First-principles data

r2SCAN run on MnPdPtO6 in P-31c finished: 11 component of the elastic stiffness tensor in Voigt notation = 422 GPa, 12 component of the elastic stiffness tensor in Voigt notation = 165 GPa, 13 component of the elastic stiffness tensor in Voigt notation = 170 GPa, 33 component of the elastic stiffness tensor in Voigt notation = 247 GPa, 44 component of the elastic stiffness tensor in Voigt notation = 162 GPa, 15 component of the elastic stiffness tensor in Voigt notation = -41.7 GPa
r2SCAN run on Ti2Rh5Sn in Pbam finished: 44 component of the elastic stiffness tensor in Voigt notation = 138 GPa, 55 component of the elastic stiffness tensor in Voigt notation = 143 GPa, 66 component of the elastic stiffness tensor in Voigt notation = 76.4 GPa
r2SCAN+U run on LaTi11O20 in P-1 finished: 11 component of the elastic stiffness tensor in Voigt notation = 199 GPa, 12 component of the elastic stiffness tensor in Voigt notation = 98.3 GPa, 13 component of the elastic stiffness tensor in Voigt notation = 127 GPa, 22 component of the elastic stiffness tensor in Voigt notation = 284 GPa, 23 component of the elastic stiffness tensor in Voigt notation = 107 GPa, 33 component of the elastic stiffness tensor in Voigt notation = 249 GPa
r2SCAN run on Li3VO4 in Pmn21 finished: 11 component of the elastic stiffness tensor in Voigt notation = 125 GPa, 12 component of the elastic stiffness tensor in Voigt notation = 52.7 GPa, 13 component of the elastic stiffness tensor in Voigt notation = 45.1 GPa, 22 component of the elastic stiffness tensor in Voigt notation = 122 GPa, 23 component of the elastic stiffness tensor in Voigt notation = 43.6 GPa, 33 component of the elastic stiffness tensor in Voigt notation = 103 GPa